At the SG4 level, Al₂AsInP₂ [I4̄m2, tetragonal] shows a lowest optical phonon frequency at Γ (imaginary shown as negative) of 75.11 1/cm, a direction-averaged optical dielectric constant of 9.589 and a directionally averaged long-wavelength refractive index of 3.096.
According to r2SCAN, Sn2Si2CGe3 [Amm2] (-4.5% uniaxial strain along [001], other dimensions held) has a lowest optical phonon frequency at Γ (imaginary shown as negative) of 48.01 1/cm.